Calculated properties

Ga2CrAlO6 in R3; DFT-LDA (remark: other calculations of this phase find no net moment); net magnetic moment: 3.0 μB per formula unit
tetragonal Co<sub>4</sub>Ru<sub>3</sub>Ni in P-4m2; HSE12s (remark: doubtful: the run may have ended in a false, metastable or unconverged electronic or spin state; another spin order may be lower); net magnetic moment per f.u.: 11.53 μB
rhombohedral perovskite LaGaO<sub>3</sub>; r2SCAN+U; magnetic moment: 0.00 μB/formula unit
hexagonal Hf<sub>3</sub>ZrN<sub>4</sub> in P6<sub>3</sub>/mmc; r2SCAN meta-GGA; total spin moment: 0.00 μB/formula unit
rhombohedral BaSrPtZn in R3m; r2SCAN meta-GGA; total spin moment: 0.00 μB/formula unit
double perovskite LiLa<sub>2</sub>OsO<sub>6</sub>; r2SCAN meta-GGA (remark: other calculations of this phase find no net moment); total magnetic moment: 3.0 μB/formula unit
monoclinic Ba<sub>6</sub>MgIn<sub>2</sub> in C2/m; r2SCAN meta-GGA; magnetic moment per formula unit: 1.88 μB
tetragonal Li<sub>3</sub>Cd<sub>28</sub>VSe<sub>32</sub> in P-42m; r2SCAN meta-GGA; net magnetic moment: 0.00 μB per formula unit
tetragonal CsNa<sub>2</sub>PS<sub>4</sub> in I-42m; r2SCAN+rVV10; total magnetic moment: 0.00 μB/formula unit
rhombohedral Sc<sub>2</sub>PbTe in R-3m; r2SCAN+rVV10; total magnetic moment per formula unit: 0.00 μB
cubic perovskite RbPbF3 in Pm-3m; r2SCAN+rVV10; total magnetic moment: 0.00 μB/formula unit
orthorhombic Na<sub>2</sub>CuBP<sub>2</sub> in Ibam; r2SCAN+rVV10; total magnetic moment: 0.00 μB/formula unit
tetragonal SnIr<sub>2</sub>O<sub>6</sub> in P4<sub>2</sub>/mnm; r2SCAN+rVV10; total spin moment: 0.00 μB per formula unit
trigonal Sc<sub>2</sub>MnCo<sub>2</sub>Sn in P-3m1; DFT-LDA (remark: another spin order may be lower); net moment: 3.42 μB/formula unit
tetragonal CsGdS<sub>4</sub> in P4/nbm; HSE06 hybrid DFT; net magnetic moment: 0.00 μB per formula unit
Mo3CoBC2 in Cmcm; DFT (PBE); total spin moment: 0.00 μB per formula unit
SrAg5 in P6/mmm; r2SCAN meta-GGA; net magnetic moment: 0.00 μB/formula unit
tetragonal NiCo<sub>2</sub>In<sub>3</sub> in P4/mmm; r2SCAN meta-GGA (remark: another spin order may be lower); net moment per formula unit: 1.91 μB
orthorhombic TiMnIrPt in Pmmm; DFT-LDA (remark: another spin order may be lower); magnetic moment per formula unit: 1.99 μB
Nb2CoAl in F-43m; DFT (PBE) (remark: another spin order may be lower); total spin moment: 1.90 μB per formula unit
LuCd2 in P6/mmm; r2SCAN+rVV10; net magnetic moment: 0.00 μB/formula unit
cubic Ni<sub>2</sub>GaSi<sub>3</sub> in Pn-3m; revTPSS; total magnetic moment: 0.00 μB per formula unit
hexagonal PbBiTe<sub>2</sub>Br in P6<sub>3</sub>mc; r2SCAN+rVV10; total magnetic moment: 0.00 μB per formula unit
rhombohedral CaTa<sub>4</sub>C<sub>5</sub> in R-3m; r2SCAN meta-GGA; magnetic moment: 0.00 μB/formula unit
CdFeRh4Al2 in P4/mmm; r2SCAN+rVV10 (remark: another spin order may be lower); net magnetic moment: 4.53 μB/formula unit
trigonal Hf<sub>2</sub>Te<sub>3</sub> in P3m1; r2SCAN+D4; magnetic moment: 0.21 μB per formula unit
tetragonal VF<sub>2</sub> in P4<sub>2</sub>/mnm; RPBE (remark: other calculations of this phase find no net moment); net magnetic moment: 3.0 μB per formula unit
orthorhombic Cu<sub>6</sub>GaGe in Pmm2; r2SCAN meta-GGA; net moment per formula unit: 0.00 μB
monoclinic FeCoNi<sub>3</sub> in Cm; r2SCAN+rVV10; magnetic moment: 6.70 μB/formula unit
tetragonal MnAl<sub>3</sub> in P4<sub>2</sub>/mnm; DFT (PBEsol) (remark: other calculations of this phase find no net moment); magnetic moment: 0.99 μB per formula unit
monoclinic MnIrZn<sub>4</sub> in C2/m; r2SCAN meta-GGA; total magnetic moment per formula unit: 0.00 μB
orthorhombic Li<sub>2</sub>MgH<sub>4</sub> in Pbam; r2SCAN meta-GGA; total spin moment: 0.00 μB/formula unit